First-principles data

Within rVV10, the (110) surface of NaSrAs (sodium strontium arsenide) in F$\bar{4}$3m (thickness t = 10.1 Å) is found to have a surface electron affinity χ of 3.03 eV.
Within DFT-r2SCAN, Y$_2$VRu$_5$Si$_2$ (yttrium vanadium ruthenium silicide) in P4/mbm is found to have a plasma frequency of 2.46 eV, a root mean square (RMS) electron velocity on the Fermi surface of 3.48 ×10⁵ m/s, a λ × ρ$_0$ of 30.9 ×10⁻¹⁶ Ω m², a smallest intraband plasma frequency of 2.07 eV, a largest intraband plasma frequency of 3.09 eV and a ρ × λ (best axis) of 19.0 ×10⁻¹⁶ Ω m².
Within DFT-r2SCAN, ScRu4B4 in I41/acd is found to have a colour parameter L* of 80, a CIE a* of 0.00, a b* of 2 and a C* value in CIELAB color space of 2.
Within DFT-r2SCAN, TiPN$_3$ in Amm2 (evaluated at temperature T = 300 K) is found to have a lattice thermal conductivity κ$_L$ of 20 W/(m·K), a κ$_L$ (isotopically pure) of 20 W/(m·K), a lattice contribution to the thermal conductivity with 100 nm grains of 15 W/(m·K), a phononic thermal diffusivity of 10 mm²/s, a volumetric heat capacity at constant volume of 2.00 MJ/(m³ K) and a heat-capacity-weighted relative anharmonic linewidth (% of phonon frequency) of 1.7.
ordered Sn$_{0.25}$Ge$_{0.125}$Si$_{0.625}$ in P3m1 (-0.8% biaxial strain parallel to (0001)) was studied in DFT-r2SCAN, where its ε$_{zz}$ (z normal to the (0001) plane) equals 0.273 %.
Within HISS, the Rh-Co-Ni-Al compound RhCo$_2$Ni$_2$Al$_5$ in P4/mmm is found to have an elastic constant C$_{33}$ of 342.7 GPa, an elastic constant C$_{44}$ of 149.6 GPa, a Poisson's ratio (Hill) of 0.230, a longitudinal sound velocity v$_l$ (polycrystalline) of 7.493 km s⁻¹, a shear sound speed (polycrystalline) of 4.435 km s⁻¹ and a θ$_D$ from elastic constants of 645.6 K.
a hexagonal lanthanum bromide(10$\bar{1}$0) slab in P6$_3$/m (terminated by Br over Br and La, from the bulk band edges) was studied in r²SCAN+rVV10, where its VBM depth below vacuum equals 7.45 eV.
Within r²SCAN+rVV10, C$_2$H$_4$Cl$_2$Pt in P$\bar{1}$ is found to have a conduction-band effective mass of 2.10 m_0.
Within DFT (LDA), the (010) surface of Ag-In compound AgIn$_5$ in Cmmm (thickness t = 6.5 Å) is found to have a density of electronic states g(E) within roughly 0.2 eV on either side of the Fermi level of 0.620 states/eV per atom.
Within r²SCAN+U, Cu2AsO4 in I41/amd is found to have a V$_{zz}$ at the Cu nucleus of 2.52 ×10²¹ V/m², a Cu-site field-gradient asymmetry parameter of 0.65, a Cu quadrupolar coupling constant C$_Q$ (absolute value) of 13.4 MHz, a highest-frequency Cu NQR line of 7.16 MHz, a V$_{zz}$ at the As nucleus of 0.81 ×10²¹ V/m² and an As-site field-gradient asymmetry parameter of 0.00.
Within r²SCAN with hybrid band edges, the a-CaTiO$_3$/GaN interface (remark: a learned potential made the glass) is found to have a ΔE$_v$ (semiconductor relative to the insulator) of 1.205 eV.
IrEr7I12 in R-3, rhombohedral was studied in r²SCAN+rVV10 shifted to the HSE06 gap, where its static index of refraction (electronic only) equals 2.64, its clamped-ion dielectric permittivity ε(∞) equals 6.97, its refractive index at 589 nm equals 2.93, its Δn(λ → ∞) equals 0.214, its birefringence at 589 nm equals 0.649 and its direct absorption onset at α = 1 μm⁻¹ equals 0.86 eV.
Within PBE0, Si on Hf's site next to interstitial O in HfZrO4 in Pc (an ordered alloy) is found to have a transition level ε(2+/0) measured from the VBM of 1.64 eV and a transition level ε(0/2−) measured from the VBM of 2.67 eV.
Within DFT-r2SCAN, amorphous CaTiMg (atomic ratio Ca:Ti:Mg = 68:20:12) (remark: a learned potential made the glass; the alloy has partly unmixed) is found to have a specific heat capacity in the harmonic approximation at 500 K of 0.619 J g⁻¹ K⁻¹ and a specific heat capacity in the harmonic approximation at 600 K of 0.621 J g⁻¹ K⁻¹.
Ba3(PSe4)(PO4) in P-1 was studied in DFT-r2SCAN, where its average on-site IFC (Ba) equals 73 N/m, its average on-site IFC (P) equals 642 N/m, its average on-site IFC (O) equals 300 N/m and its average on-site IFC (Se) equals 109 N/m.
the Ru-Pd compound RuPd$_7$ in Fm$\bar{3}$m was studied in DFT-r2SCAN, where its shear modulus equals 53.0 GPa, its elastic modulus equals 145 GPa, its Poisson's ratio (μ) equals 0.37, its density ρ equals 11.8 g cm⁻³, its bulk modulus (K) equals 185 GPa and its universal elastic anisotropy (A$_U$) equals 1.9.